First-principles data

Formula  Space group  Theory  Volume of the unit cell (20 atoms) [Å³]
monoclinic Pb$_2$Sn$_2$MgSe$_5$  Cm  SevenNet-l3i5 (machine-learned potential)  550.7